Calculated properties

CsKIrF6 (P312) by r2SCAN → mean Bader charge on cesium atoms 0.95 e, mean Bader charge on potassium atoms 0.91 e, mean Bader charge on iridium atoms 2.16 e, mean Bader charge on fluorine atoms -0.67 e
ordered Mg0.5Zn0.5Se (R3m, #160) by r2SCAN and r2SCAN+rVV10 → wavenumber of the highest-lying longitudinal polar phonon 340 cm^-1
Zn2PdZr (F-43m, #216) by r2SCAN → electron occupation of the 4d subshell per zirconium atom 3.6, centre of gravity of the occupied Zr 4d states with respect to the Fermi energy -2.09 eV, electron occupation of the 4d subshell per palladium atom 9.3, centre of gravity of the occupied Pd 4d states with respect to the Fermi energy -3.43 eV, electron occupation of the 3d subshell per zinc atom 10, centre of gravity of the occupied Zn 3d states with respect to the Fermi energy -7.31 eV
MnRb3H6 (Fm-3m, #225) by PBEsol+DMFT → maximum PM-phase persistent d-shell moment 2.247 Bohr magnetons, instantaneous d-shell moment (maximum over sites) 2.527 Bohr magnetons
BaPt4 (R-3m) by r2SCAN → cell volume per atom 19.8 A^3/atom
Zr2CO (P4/mmm) by r2SCAN+rVV10 → ΔE_f -1.97 eV per atom
osmium disilicide (C2/m, #12) by HSE06 + spin-orbit coupling → thermoelectric power of the undoped crystal along its least conducting principal axis at 300 K -190 μV K⁻¹, thermoelectric power of the undoped crystal along its least conducting principal axis at 600 K -153 μV K⁻¹, thermoelectric power of the undoped crystal along its least conducting principal axis at 900 K -135 μV K⁻¹
Al2PtSc (Cmcm, #63) by r2SCAN → stiffness matrix element C11 222 GPa, stiffness matrix element C12 78.8 GPa, stiffness matrix element C13 109 GPa, stiffness matrix element C22 214 GPa, stiffness matrix element C23 75.2 GPa, stiffness matrix element C33 165 GPa
SmNi2P2 (Fmmm), +3% biaxial strain in the (001) plane, other dimensions held by HSE06 → DOS within ~0.4 eV of E_F 0.414 states/eV per atom, maximum atom-resolved spin moment 5.223 Bohr magnetons
Y2Ca (I4/mmm, #139) by r2SCAN → elastic shear modulus 15.0 GPa, Young's modulus E 38.4 GPa, lateral contraction ratio ν 0.28, theoretical density 3.33 g/cc, B 29.4 GPa, A_U 2.4
Zn4CuPt2 (P21/c, #14) by r2SCAN → ħω_p (intraband, unscreened) 6.06 eV, lowest principal unscreened plasma frequency 4.63 eV, position of the lowest plasmon resonance 14.75 eV, −Re(ε)/Im(ε) at a wavelength of 633 nm 0.62, absorptance averaged over the solar spectrum in the opaque limit 33 %, T_vis of a 10 nm film 32 %
In7Ag4Ba3 (C2/m, #12) by r2SCAN → cell volume per atom 27.3 A^3/atom
CuNi14Co (Amm2, #38) by r2SCAN → average atomic basin volume of cobalt from Bader analysis 10.4 Å³, average atomic basin volume of nickel from Bader analysis 10.6 Å³, average atomic basin volume of copper from Bader analysis 10.5 Å³
Zn3Cu12Si (P4/mmm, #123) by r2SCAN → ΔE_f -0.07 eV per atom
IrAgF6 (R-3, #148), (10-14)-oriented surface, F termination above F by r2SCAN → out-of-plane displacement of outer fluorine atoms (positive away from the slab centre) 0.07 Å
RuNi5Sn2 (I4/mmm) by PBEsol → speed of sound (shear waves, polycrystal) 2.755 km s⁻¹, Debye characteristic temperature from elastic data 391.1 K